Calculated properties

| Formula | Space group | System | Functional | Remark | Result |
|---|---|---|---|---|---|
| Zn3PBrI2 | #6 | - | SOGGA11 | - | computed widest gap near the Fermi level 2.207 eV; computed gap between filled and empty levels 2.207 eV |
| Mg2Hg4Se5S | Cm | - | hybrid DFT (HSE06) | - | energy of formation -0.7 eV per atom |
| PbCdBr2I2 | #12 | +2.25% shear strain between [010] and [001] | N12 | - | computed band gap 2.4 eV |
| NbSbS | Immm | - | PET-MAD-S 1.6 (machine-learned potential) | - | lowest optical phonon at the zone centre (negative if imaginary) -46.63 cm⁻¹ |
| BaZnTi2O6 | #15 | - | DFT (r2SCAN) | - | highest polar longitudinal frequency 891 cm-1 |
| Ti2TeSe6 | #12 | - | r2SCAN+rVV10 shifted to the HSE06 gap | - | refractive index at 589 nm (along b) 2.82; refractive index at 589 nm (at 33° from a) 3.11; refractive index at 589 nm (at 18° from c) 3.73 |
| SrOs2F11 | #140 | - | DFT (r2SCAN) | - | Curie Weiss temperature 268 K |
| Mg2B | P-3m1 | (11-20) surface, 6.3 Å film | rVV10 | - | work function 3.8 eV |
| ScFeNiGe2 | #119 | - | DFT (r2SCAN) | - | nearest neighbours (Fe–Ge) 2.36 Å; nearest neighbours (Ni–Ge) 2.36 Å; nearest neighbours (Sc–Ge) 2.99 Å |
| strontium hexafluorozirconate | #67 | (111) face, terminated by F (out of SrF), with F, F, Sr (out of SrF) and ZrF beneath, from the bulk band edges | DFT (r2SCAN) | - | surface ionization energy 9.6 eV |
| Mg2Ag2Sn | #127 | - | DFT (r2SCAN) | - | field gradient Vzz (Mg) 1.42 ×10²¹ V/m²; field gradient's asymmetry (Mg) 0.36; quadrupole coupling size (Mg) 6.85 MHz; highest NQR line (Mg) 2.01 MHz; field gradient Vzz (Ag) -3.43 ×10²¹ V/m²; field gradient's asymmetry (Ag) 0.39 |
| TiCo3 | #166 | - | DFT (r2SCAN) | - | energy of formation -0.1 eV per atom |
| Mn3RuGaSb5 | P3m1 | - | r2SCAN+rVV10 | the magnetic order is undecided | largest atomic moment 4.14 μB; magnetisation 0.58 T; size of the spin polarisation at Fermi level 16 %; lead of parallel spins over the best other order 0.0 meV per magnetic atom |
| Li4Ra3P4 | #71 | - | r2SCAN + SOC | - | valence spin splitting 0.00 meV; valence spin splitting coefficient α 0.00 eV Å; conduction spin splitting 0.00 meV; conduction spin splitting coefficient α 0.00 eV Å |
| Ga2AlBSb4 | #156 | +1% biaxial strain in the (0001) plane | DFT (r2SCAN) | without LO-TO splitting | top optical phonon 523 cm⁻¹ |
| orthorhombic perovskite iron(II) titanate | - | - | r2SCAN+U | - | mean spins with what they induce (Fe) 4 μB |
| AgAu7In2Sn2 | #139 | - | DFT (r2SCAN) | - | interband ε2 (0.5 eV) 140; interband ε2 (0.75 eV) 74; interband ε2 (1 eV) 65; interband ε2 (1.25 eV) 43; interband ε2 (1.5 eV) 30; interband ε2 (2 eV) 14 |
| MgTiZn4 | #47 | - | DFT (r2SCAN) | - | field gradient Vzz (Mg) -0.72 ×10²¹ V/m²; field gradient's asymmetry (Mg) 0.78; quadrupole coupling size (Mg) 3.47 MHz; highest NQR line (Mg) 0.953 MHz; field gradient Vzz (Ti) -4.09 ×10²¹ V/m²; field gradient's asymmetry (Ti) 0.02 |
| Mg2Y2LuIn | #164 | - | PET-OMAD-S (machine-learned potential) | - | volume 25 Å³ per atom |
| Mg2Pt3O8 | #12 | magnesium monovacancy (V_{Mg}) | r2SCAN with HSE06 band edges | further charges may be stable | unpaired electrons (charge -1) 1; unpaired electrons (charge -2) 0.00 |
| Ba2Zn2Sn3 | #63 | - | DFT (r2SCAN) | - | resistivity times mean free path along worst axis 60.9 ×10⁻¹⁶ Ω m² |
| ZrMnAl5 | #123 | - | DFT (r2SCAN) | - | states at the Fermi level 0.29 per eV per atom |
| K4NaCe3S8 | #166 | - | r2SCAN+rVV10 | - | mean Bader basin volume (K) 21.2 Å³; mean Bader basin volume (Na) 9.3 Å³; mean Bader basin volume (Ce) 19.2 Å³; mean Bader basin volume (S) 34.6 Å³ |
| Ca3Cu4Ga4 | #217 | - | DFT (r2SCAN) | - | mean Bader charge (Ca) 1.36 e; mean Bader charge (Cu) -0.50 e; mean Bader charge (Ga) -0.52 e |
| Ba6Cu3N5 | P42mc | - | DFT (r2SCAN) | - | r2SCAN gap without the coupling 0.62 eV |
| Y2AuAl6Ge4 | #166 | - | DFT (r2SCAN) | - | electrons per atom (filled shells, Ge 4s) 1.3; band centre from the Fermi level (filled shells, Ge 4s) -9.60 eV; electrons per atom (filled shells, Ge 4p) 3.2; band centre from the Fermi level (filled shells, Ge 4p) -3.61 eV |
| Hf2Ti2Al3 | #191 | - | DFT (r2SCAN) | - | resistivity from phonons at 300 K (in the basal plane) 40.42 μΩ cm; resistivity from phonons at 300 K (along c) 13.08 μΩ cm; electron-phonon coupling constant λ 0.217; electrons' mean free path at 300 K 9.262 nm |
| Bi2In4S9 (001) [P2_1/m] with a SnO (001) [P4/nmm] overlayer | - | - | r2SCAN+rVV10 with HSE06 band edges | - | valence offset (film less substrate) 1.15 eV; conduction offset (film less substrate) -0.914 eV |
| La2AlSe5 | #11 | - | r2SCAN+rVV10 | - | net moment 0.0 μB per atom |
| V2MoF8 | C2/m | - | r2SCAN+U | - | bulk over shear modulus 2.55; longitudinal sound speed 5.46 km/s; transverse sound speed 2.77 km/s; mean sound speed 3.10 km/s; Debye temperature 395 K; minimum lattice thermal conductivity 1.1 W/(m K) |
| Zr6VIr5 | Cmmm | - | DFT (r2SCAN) | - | volume 18 Å³ per atom |
| SrCa3Pt2Pd | #166 | R-3m order with 25% unlike pairs | hybrid DFT (HSE06) | - | computed band gap 0.0 eV |